Simulation summary

formula  space group  method  remark  result
Cs2MnF4  I4/mmm  DFT (LDA)  not the ground state  unit cell volume 251.7 Å³; number of atoms in the cell 14
Hf2ZrCo3  #123  DFT (PBEsol)  -  unit cell volume 90.89 Å³; number of atoms in the cell 6
bcc iron  #229  DFT (r2SCAN)  -  unit cell volume 23.54 Å³; number of atoms in the cell 2
Ta22TlGa5SnC16  #156  DFT (r2SCAN)  -  unit cell volume 595.8 Å³; number of atoms in the cell 45; volume per atom 13.24 Å³
CrCl3  C2/m  r²SCAN+D3  D3 may have made this false  unit cell volume 355.7 Å³; number of atoms in the cell 16
BaVN2Br  C2221  r²SCAN+rVV10  -  unit cell volume (Z = 4) 394.4 Å³; volume per atom 19.72 Å³
Ca2RhNiZn  #44  PET-OMat-S (machine-learned potential)  -  unit cell volume (10 atoms) 199.6 Å³; volume per atom 19.96 Å³
V2CSn MAX phase  #194  DFT (PBEsol)  -  unit cell volume (8 atoms) 105.2 Å³
zincblende aluminum phosphide  -  PET-OMAD-S (machine-learned potential)  -  unit cell volume (Z = 4) 163.7 Å³
Ba2FeSe  P21/m  DFT (PBEsol)  -  unit cell volume 272.6 Å³; number of atoms in the cell 8
Sr3OS2  #164  TM  -  unit cell volume 141.4 Å³; number of atoms in the cell 6; volume per atom 23.57 Å³
LiScMg2  #225  DFT (r2SCAN)  -  unit cell volume (16 atoms) 353.3 Å³; volume per atom 22.08 Å³